crystal  space group  theory  heat of formation [eV/atom]
trigonal cesium rhodium lead hydride CsRhPbH6  P3m1  DFT (r2SCAN)  -0.2